First-principles data

V5S8 (space group C2/m)
functional: r2SCAN meta-GGA
volume V at T = 300 K: 17.60 Å^3/atom
ρ(300 K): 3.71 g/cm³
static bulk modulus: 69 GPa
bulk modulus (0 K): 68 GPa
bulk modulus (300 K): 66 GPa
C_p(300 K): 290 J/(mol K)
experiment: density 3.9 g/cm³ (single crystal, F2/m setting, measured density)

BaPr₂ZnO₅ (space group I4/mcm, no. 140)
functional: r2SCAN meta-GGA
isochoric molar heat capacity at 50 K: 44.1 J/(mol K)
isochoric molar heat capacity at 100 K: 105.3 J/(mol K)
isochoric molar heat capacity at 200 K: 167.4 J/(mol K)
isochoric molar heat capacity at 298 K: 192.6 J/(mol K)
isochoric molar heat capacity at 600 K: 215.1 J/(mol K)
isochoric molar heat capacity at 1000 K: 221.4 J/(mol K)

MoMn₂Ni₉ (space group P4/mmm, no. 123)
functional: r2SCAN meta-GGA
hull distance: 21 meV per atom
cohesive energy per atom: 4.63 eV atom⁻¹
density of states at the Fermi level: 0.53 per eV per atom
bare Sommerfeld coefficient: 15.0 mJ/(mol K²)
theoretical density: 8.95 g/cm³

SrAuSi₃ (space group I4mm, no. 107)
functional: r2SCAN meta-GGA
isochoric molar heat capacity at 50 K: 34.0 J/(mol K)
isochoric molar heat capacity at 100 K: 71.0 J/(mol K)
isochoric molar heat capacity at 200 K: 104.5 J/(mol K)
isochoric molar heat capacity at 298 K: 114.5 J/(mol K)
isochoric molar heat capacity at 600 K: 122.0 J/(mol K)
isochoric molar heat capacity at 1000 K: 123.5 J/(mol K)